Calculated properties

| compound | symmetry | method | result |
|---|---|---|---|
| monoclinic Al2Ga3Ca2 | C2/m, no. 12 | r²SCAN | (ρλ)_max (worst transport axis) 34.8 ×10⁻¹⁶ Ω m² |
| TaV2Mo8 | C2/m | r²SCAN | (ρλ)_max (worst transport axis) 9.98 ×10⁻¹⁶ Ω m² |
| monoclinic Bi2Sn6Ba | C2/m, no. 12 | r2SCAN+rVV10 | (ρλ)_max (worst transport axis) 58.3 ×10⁻¹⁶ Ω m² |
| monoclinic Ag2BrClF | C2/m, no. 12 | r2SCAN+rVV10 | (ρλ)_max (worst transport axis) 196 ×10⁻¹⁶ Ω m²; current spin polarisation P -98 % |
| Ca6Ag2Au | Immm | r²SCAN | (ρλ)_max (worst transport axis) 24.8 ×10⁻¹⁶ Ω m² |
| orthorhombic AlY2Te | Cmcm, no. 63 | r2SCAN+rVV10 | (ρλ)_max (worst transport axis) 36.7 ×10⁻¹⁶ Ω m² |
| hexagonal Al3Sc5Sr | P6_3/mcm, no. 193 | r²SCAN | (ρλ)_max (worst transport axis) 41.0 ×10⁻¹⁶ Ω m²; current spin polarisation P 13 % |
| tetragonal AlGa3Co4 | P4/mmm, no. 123 | r²SCAN | (ρλ)_max (worst transport axis) 29.3 ×10⁻¹⁶ Ω m² |
| monoclinic Bi4YS7 | Cm, no. 8 | r2SCAN+rVV10 | (ρλ)_max (worst transport axis) 832 ×10⁻¹⁶ Ω m² |
| orthorhombic PtRh3La4 | Pmm2, no. 25 | r²SCAN | (ρλ)_max (worst transport axis) 23.3 ×10⁻¹⁶ Ω m² |
| tetragonal RuGdSi | P4/nmm, no. 129 | r²SCAN | (ρλ)_max (worst transport axis) 24.0 ×10⁻¹⁶ Ω m²; current spin polarisation P 55 % |
| tetragonal GaGe2Si | I-42d, no. 122 | r²SCAN | (ρλ)_max (worst transport axis) 16.3 ×10⁻¹⁶ Ω m² |